{"formula": "orthorhombic Ga6Ca5O14", "sg": "Cmc21, orthorhombic", "case": "Ca_{Ga}, site 8b at 0.24 0.1 0.27, in the growth that favours it most", "xc": "r²SCAN with HSE06 band edges", "remark": "further charges may be stable", "formation energy with Fermi level at valence band top (charge 0) [eV]": 2.57, "formation energy with Fermi level at valence band top (charge -1) [eV]": 4.13}